DFT results

## TiCrSb (Pnma)
r²SCAN results
states at the Fermi level per eV per atom of its element (Ti 3d): 0.49
states at the Fermi level per eV per atom of its element (Cr 3d): 0.23
states at the Fermi level per eV per atom of its element (Sb 5s): 0.005
states at the Fermi level per eV per atom of its element (Sb 5p): 0.042

## Mg4Rh5Ge (P4/mmm)
r²SCAN results
states at the Fermi level per eV per atom of its element (Rh 4d): 0.43
states at the Fermi level per eV per atom of its element (Ge 4s): 0.016
states at the Fermi level per eV per atom of its element (Ge 4p): 0.14

## Mn5Ru (C2/m)
r²SCAN results
states at the Fermi level per eV per atom of its element (Mn 3d): 0.46
states at the Fermi level per eV per atom of its element (Ru 4d): 0.33

## Y3ScAs4 (P2/c)
r²SCAN results
states at the Fermi level per eV per atom of its element (Y 4d): 0.088
states at the Fermi level per eV per atom of its element (Sc 3d): 0.087
states at the Fermi level per eV per atom of its element (As 4s): 0.00
states at the Fermi level per eV per atom of its element (As 4p): 0.068

## Nb4V2Ga3N3 (C2/c)
r²SCAN results
states at the Fermi level per eV per atom of its element (Nb 4d): 0.57
states at the Fermi level per eV per atom of its element (V 3d): 0.91
states at the Fermi level per eV per atom of its element (Ga 4s): 0.034
states at the Fermi level per eV per atom of its element (Ga 4p): 0.12
states at the Fermi level per eV per atom of its element (N 2p): 0.11

## CmRhIr (Imma)
r²SCAN results
states at the Fermi level per eV per atom of its element (Cm 6d): 0.27
states at the Fermi level per eV per atom of its element (Cm 5f): 0.048
states at the Fermi level per eV per atom of its element (Rh 4d): 0.42
states at the Fermi level per eV per atom of its element (Ir 5d): 0.62

## Ti2Fe3Pt4 (C2/m)
r²SCAN results
states at the Fermi level per eV per atom of its element (Ti 3d): 0.82
states at the Fermi level per eV per atom of its element (Fe 3d): 0.63
states at the Fermi level per eV per atom of its element (Pt 5d): 0.22

## CrAu5 (Cm)
r²SCAN results
states at the Fermi level per eV per atom of its element (Cr 3d): 0.45
states at the Fermi level per eV per atom of its element (Au 5d): 0.079

## Ba2InBi2 (Cmc21)
r²SCAN+rVV10 results
states at the Fermi level per eV per atom of its element (Ba 5d): 0.23
states at the Fermi level per eV per atom of its element (In 5s): 0.33
states at the Fermi level per eV per atom of its element (In 5p): 0.21
states at the Fermi level per eV per atom of its element (Bi 6s): 0.040
states at the Fermi level per eV per atom of its element (Bi 6p): 0.33

## WPdPt4 (Pmmm)
r²SCAN results
states at the Fermi level per eV per atom of its element (W 5d): 0.68
states at the Fermi level per eV per atom of its element (Pd 4d): 0.93
states at the Fermi level per eV per atom of its element (Pt 5d): 0.57

## V2Se3 (P21/m)
r²SCAN results
states at the Fermi level per eV per atom of its element (V 3d): 0.066
states at the Fermi level per eV per atom of its element (Se 4p): 0.015

## Y2TiRh4P3 (P-4m2)
r²SCAN results
states at the Fermi level per eV per atom of its element (Y 4d): 0.55
states at the Fermi level per eV per atom of its element (Ti 3d): 1.17
states at the Fermi level per eV per atom of its element (Rh 4d): 0.36
states at the Fermi level per eV per atom of its element (P 3p): 0.27

## Zr4NiGa (I422)
r²SCAN results
states at the Fermi level per eV per atom of its element (Zr 4d): 1.25
states at the Fermi level per eV per atom of its element (Ni 3d): 0.60
states at the Fermi level per eV per atom of its element (Ga 4s): 0.026
states at the Fermi level per eV per atom of its element (Ga 4p): 0.36

## Y2RhAgC (P4/mmm)
r²SCAN results
states at the Fermi level per eV per atom of its element (Y 4d): 0.36
states at the Fermi level per eV per atom of its element (Rh 4d): 0.23
states at the Fermi level per eV per atom of its element (Ag 4d): 0.025
states at the Fermi level per eV per atom of its element (C 2p): 0.088

## NbO-type WN
r²SCAN results
states at the Fermi level per eV per atom of its element (W 5d): 0.44
states at the Fermi level per eV per atom of its element (N 2p): 0.045

## CrHf2S4 (C2/m)
r²SCAN results
states at the Fermi level per eV per atom of its element (Cr 3d): 0.41
states at the Fermi level per eV per atom of its element (Hf 5d): 0.58
states at the Fermi level per eV per atom of its element (S 3p): 0.087

## BaYMg2 (P4/mmm)
r²SCAN results
states at the Fermi level per eV per atom of its element (Ba 5d): 1.18
states at the Fermi level per eV per atom of its element (Y 4d): 1.22

## pyrite-type MnTe2 (Pa-3)
r²SCAN+rVV10 results
states at the Fermi level per eV per atom of its element (Mn 3d): 0.047
states at the Fermi level per eV per atom of its element (Te 5s): 0.001
states at the Fermi level per eV per atom of its element (Te 5p): 0.046

## SrRh2Si2 (Fddd)
r²SCAN results
states at the Fermi level per eV per atom of its element (Sr 4d): 0.26
states at the Fermi level per eV per atom of its element (Rh 4d): 0.32
states at the Fermi level per eV per atom of its element (Si 3p): 0.28

## TiPd9Sn2 (P4/mmm)
r²SCAN results
states at the Fermi level per eV per atom of its element (Ti 3d): 0.40
states at the Fermi level per eV per atom of its element (Pd 4d): 0.094
states at the Fermi level per eV per atom of its element (Sn 5s): 0.040
states at the Fermi level per eV per atom of its element (Sn 5p): 0.28

## MgIn4SnSe8 (R3m)
r²SCAN+rVV10 results
states at the Fermi level per eV per atom of its element (In 5s): 0.11
states at the Fermi level per eV per atom of its element (In 5p): 0.049
states at the Fermi level per eV per atom of its element (Sn 5s): 0.84
states at the Fermi level per eV per atom of its element (Sn 5p): 0.018
states at the Fermi level per eV per atom of its element (Se 4p): 0.26

## MgMnPt2 (I4/mmm)
r²SCAN results
states at the Fermi level per eV per atom of its element (Mn 3d): 0.13
states at the Fermi level per eV per atom of its element (Pt 5d): 0.084

## La2MnNi9 (Cmmm)
r²SCAN results
states at the Fermi level per eV per atom of its element (La 5d): 0.32
states at the Fermi level per eV per atom of its element (La 4f): 0.049
states at the Fermi level per eV per atom of its element (Mn 3d): 0.25
states at the Fermi level per eV per atom of its element (Ni 3d): 0.61

## Cu2Ag5Au4 (P2/m)
r²SCAN results
states at the Fermi level per eV per atom of its element (Cu 3d): 0.087
states at the Fermi level per eV per atom of its element (Ag 4d): 0.037
states at the Fermi level per eV per atom of its element (Au 5d): 0.077